Zn$_4$MgSrP$_4$ (space group C2/m)
functional: PBEsol, of the electrons alone, at long wavelengths
index of refraction (n): 3.531
birefringence: 0.057

NiYSi$_2$ (space group Immm)
functional: r²SCAN
net magnetic moment μ: 0.00 μB per atom

SrOsOF4 (space group C2/c)
functional: r²SCAN
mass density: 5.51 g cm⁻³
decomposition energy (negative if stable): 75 meV per atom
cohesive energy E$_c$: 4.98 eV atom⁻¹

skippenite (Bi$_2$Se$_2$Te), 2D sheet, 3-layer
functional: PET-OMat-S+D3(BJ) (machine-learned potential)
cleaving energy: 0.35 J m-2

AcMgGeH (space group P-6m2)
functional: HSE06
V/N: 20.3 Å3/atom

As$_2$Se$_3$ (space group C2/m), 2D sheet, 4-layer
functional: PBE+D3(BJ)
cleaving energy: 0.55 J m-2

Sc$_3$Y$_5$O$_{12}$ (space group P$\bar{1}$)
functional: r²SCAN
theoretical smallest direct band-gap energy E$_g$,dir: 5.01 eV

Cs2MgSiCl6 (space group Fm-3m)
functional: time-dependent LDA
energy loss at the strongest EEL peak by time-dependent density functional theory: 21.3 eV

ScAgKCsCl$_6$ (space group P4/nmm)
functional: PET-MAD-S 1.6 (machine-learned potential)
ΔH$_f$: -2.07 eV atom⁻¹

Sc$_3$Ag$_2$RbTe$_6$ (space group C2/m)
functional: r2SCAN+rVV10
mass density: 5.40 g cm⁻³
decomposition energy (negative if stable): 11 meV per atom
cohesive energy E$_c$: 4.02 eV atom⁻¹

ordered Sn$_{0.8}$Ge$_{0.2}$S$_{0.2}$Te$_{0.8}$ (space group R3m), +3% (11$\bar{2}$0) biaxial strain, out-of-plane dimension fixed
functional: PBE
theoretical VBM–CBM gap: 0.35 eV

BeReWC$_2$ (space group R$\bar{3}$m)
functional: r²SCAN
ΔH$_f$: -0.14 eV atom⁻¹

GaSe with Be impurities at 10^18 cm⁻³, grown at 900 °C under conditions corresponding to 0.75 on a scale from anion-poor (0) to anion-rich (1)
functional: VASP (PBEsol)
log₁₀ of the valence-band hole concentration in cm⁻³: 17.27
acceptor ionization energy: 0.115 eV
common logarithm of the compensating charge per cubic centimetre: 17.49
supersaturation of the dopant: -0.0949 eV

Al$_2$GaP$_2$N (space group Cm)
functional: PBEsol
m$_e$*: 0.36 m_0

Si$_2$N$_2$O (space group Cmc2$_1$), under 12 GPa pressure
functional: PBEsol
m$_e$*: 0.46 m_0

KNaTiF6 (space group P4/nmm)
functional: HSE06
theoretical smallest direct band-gap energy E$_g$,dir: 7.07 eV

Cl6 Cs1 In1 Li1 Rb1 (space group #216)
functional: LDA
m$_e$*: 0.47 m_0

HfTiSi4 (space group Amm2), neutral Ti-on-Hf antisite, 30-atom cell, from the pure elements
functional: rev-vdW-DF2
remark: doubtful: it includes the strain energy of another functional's geometry
formation energy: 0.15 eV

YCl$_3$ (space group C2/m), 2D sheet, number of layers: 1
functional: vdW-DF-cx
cleaving energy: 0.20 J m-2

AgHF$_2$ (space group P4/mmm)
functional: HSE06
theoretical VBM–CBM gap: 3.48 eV

IrScSi$_3$ (space group I4mm)
functional: PET-MAD-S 1.6 (machine-learned potential)
V/N: 16.1 Å3/atom

Nb$_3$As$_2$Se$_5$ (space group P4$_2$/mnm)
functional: r²SCAN
V/N: 19.2 Å3/atom

Sc$_2$YLaO$_6$ (space group Pmc2$_1$)
functional: r²SCAN
ΔH$_f$: -3.83 eV atom⁻¹

VTiO$_4$ (space group Cmmm)
functional: r2SCAN+rVV10
mass density: 4.49 g cm⁻³
cohesive energy E$_c$: 6.54 eV atom⁻¹